Computed values

self-consistent phonons (a learned potential corrected by r2SCAN+U, on DFT's structure as the potential relaxed it when warm) predicts that Mn2FeO3 [Cmcm] has a lattice vibrational free energy Fph(300 K) within SCPH (MLFF corrected to r2SCAN+U) of 19.2 meV per atom, a volume per atom at 300 K from SCPH with an r2SCAN+U-corrected potential of 12.56 Å3/atom and a σ (anharmonicity, 300 K, SCPH, r²SCAN+U-corrected potential) of 0.33.